DFT results

Formula & Symmetry & Method & Energy of mixing from Ge and C in the Fd-3m structure [meV/atom] \\
\hline
Ge3C & P-4m2 & PET-OMat-S (machine-learned potential) & 508.5 \\